Simulation summary

* Fe5Co2MnPtNi (space group Pm): revPBE unit cell volume (10 atoms) 126.0 Å³
* NbMoN2 (space group P-3m1): GGA-PBEsol unit-cell volume 40.72 Å³, number of atoms in the cell 4
* BaCu3SbO5 (space group P4/nmm): r²SCAN conventional cell volume (Z = 2) 381.4 Å³, volume per atom 19.07 Å³
* LiCrSe2 (space group R-3m): GGA-PBEsol cell volume (hexagonal axes, 12 atoms) 214.2 Å³
* triiron aluminide (space group I4/mmm): r²SCAN unit cell volume (8 atoms) 97.04 Å³
* CaSrAl7Ge (space group P4mm): GGA-PBE conventional cell volume (10 atoms) 216.5 Å³, volume per atom 21.65 Å³
* Al5InP3As3 (space group Cm): MACE-MPA-0 (machine-learned potential) conventional cell volume 547.3 Å³, number of atoms in the cell 24
* CaAgAs (space group P63/mmc): GGA-PBEsol volume of the unit cell 130.1 Å³, number of atoms in the cell 6
* AlGaO3 (space group R3c): SevenNet-l3i5 (machine-learned potential) cell volume V (hexagonal axes) 281.3 Å³, number of formula units Z 6, volume per atom 9.376 Å³
* CuMg2GaS4 (space group I-4): HISS conventional cell volume 329.2 Å³, number of formula units Z 2
* C7H7FO4 (space group P-1): HSE06+D3 unit-cell volume (38 atoms) 366.3 Å³
* TlPb2NpO8 (space group Cmmm): r²SCAN volume of the unit cell 353.8 Å³, number of formula units Z 2
* Al2MoO4(TeO3)2 (space group Pnma): r²SCAN conventional cell volume 770.4 Å³, number of atoms in the cell 60
* HfZrPtS6 (space group Cm): r2SCAN+rVV10 unit cell volume (Z = 2) 384.6 Å³
* BaCu4SnSe4 (space group Amm2): HSE unit cell volume 451.0 Å³, number of atoms in the cell 20
* TiNbAl6 (space group C2/m): AM05 unit-cell volume 249.3 Å³, number of atoms in the cell 16